First-principles data

Task: estimate the HSE06 result for monoclinic Er5Mo2O12 (space group No. 5) (remark: 4f levels left out).
Answer: calculated Eg^dir 1.51 eV

Task: estimate the HSE06 result for Ag2Pb3Br8 (space group C2/m).
Answer: calculated Eg^dir 3.50 eV, calculated band-gap energy (incl. SOC) 2.94 eV and calculated lowest direct energy gap with spin–orbit effects 3.01 eV